Computed values

formula & symmetry & theory & remark & result \\
\hline
Cr$_{7}$Se$_{9}$Cl$_{3}$ & P1 & r2SCAN meta-GGA & - & unit cell volume 411.7 Å³; number of atoms in the cell 19 \\
KH$_{2}$PO$_{3}$S & Cm & PET-OMat-S+D3(BJ) (machine-learned potential) & - & unit-cell volume (Z = 2) 226.0 Å³ \\
In3GaAs2Sb2 & Pm & DFT (PBEsol) & - & cell volume (8 atoms) 239.8 Å³ \\
AuCu2Zn & I-4m2 & SG4 & - & cell volume V 106.7 Å³; number of atoms in the cell 8; volume per atom 13.34 Å³ \\
NaCdP & Pnma & r2SCAN meta-GGA & - & unit-cell volume (Z = 4) 250.8 Å³ \\
ordered Cd$_{0.5}$Zn$_{0.5}$O & P-4m2 & MACE-MPA-0 (machine-learned potential) & - & unit cell volume 58.08 Å³; number of atoms in the cell 4 \\
Ba4SbTe2I & Cmme & DFT (PBEsol) & doubtful: it relaxed to a cell whose proportions differ from the given one's by over 8% & conventional cell volume (32 atoms) 1354 Å³; volume per atom 42.30 Å³ \\
C$_{3}$H$_{6}$Cl$_{4}$CuN$_{2}$O & P2$_{1}$/c & r2SCAN+rVV10 & - & volume of the unit cell (Z = 4) 873.1 Å³ \\